First-principles data

We ran SevenNet-l3i5 (machine-learned potential) on Cs2CrFeCl6 [C2/m] and found that its unit cell volume is 565.7 Å³, its number of atoms in the cell is 20 and its volume per atom is 28.29 Å³.
We ran DFT-r2SCAN on tetragonal ErRh₂Si₂ (erbium rhodium silicide) [I4/mmm] and found that its unit cell volume (Z = 2) is 160.0 Å³ and its volume per atom is 16.00 Å³.
We ran DFT-r2SCAN on tetragonal Ba<sub>2</sub>HfS<sub>4</sub> [I4/mmm] and found that its unit cell volume is 386.7 Å³ and its number of formula units Z is 2.
When triclinic CoSbO<sub>2</sub>(PO<sub>4</sub>) [P-1] is calculated with r2SCAN+U+rVV10, the unit cell volume is 206.6 Å³ and the number of atoms in the cell is 18.
We ran DFT-r2SCAN on tetragonal Ba<sub>2</sub>PdH<sub>4</sub> [I4/mmm] and found that its unit cell volume is 248.8 Å³ and its number of atoms in the cell is 14.
When monoclinic In<sub>3</sub>Al<sub>2</sub>BN<sub>6</sub> [Cm] is calculated with SevenNet-0 (machine-learned potential), the unit cell volume is 296.5 Å³ and the number of formula units Z is 2.
We ran WC on Cd3Zn2Te3Se2 [Cm] and found that its unit cell volume is 589.0 Å³, its number of formula units Z is 2 and its volume per atom is 29.45 Å³.
When tetragonal PdSn<sub>6</sub> [P4/mmm] is calculated with SevenNet-l3i5 (machine-learned potential) (remark: doubtful: it relaxed to a cell whose proportions differ from the given one's by over 8%), the unit cell volume (7 atoms) is 185.5 Å³.